* Ca2 Ga3 Ge1 Pt4 (P-4m2): DFT (r2SCAN) Re εr at 633 nm wavelength -13, absorptive part ε2 of the complex permittivity for 633 nm light 17